DFT results

Compound, Symmetry, Method, Result
Zn3Mg2Se5, I-4m2, PET-MAD-S 1.6 (machine-learned potential), cell volume 482.2 Å³; number of formula units Z 2; volume per atom 24.11 Å³
GaAl2Co3Mn3Ta3, Imm2, r2SCAN, cell volume (24 atoms) 307.5 Å³
CuAu-ordered InAgSe2, -, PET-MAD-S 1.6 (machine-learned potential), cell volume 111.7 Å³; number of atoms in the cell 4
Al2AgSrSi, Imm2, r2SCAN+SOC, cell volume 208.0 Å³; number of formula units Z 2